Calculated properties

We ran r2SCAN on PdFe3 (space group Pm-3n) and found that its unit-cell volume (8 atoms) is 104.5 Å³ and its volume per atom is 13.06 Å³.

We ran PBE on Ta2O5 (space group Pmm2) and found that its unit-cell volume is 175.0 Å³ and its number of atoms in the cell is 14.